First-principles data

Na5EuNbAs4 (Cc)
functional: PBE+U
cell volume: 1198 Å³
number of atoms in the cell: 44

hexagonal Sr₃MnN₃ (P6₃/m, hexagonal)
functional: MACE-MPA-0 (machine-learned potential)
unit cell volume: 270.2 Å³
number of atoms in the cell: 14

LiVF6 (C2/m)
functional: PBEsol
conventional cell volume: 215.7 Å³
number of formula units Z: 2

SrAu2Al2 (P4/nmm)
functional: MS1
cell volume (Z = 2): 211.6 Å³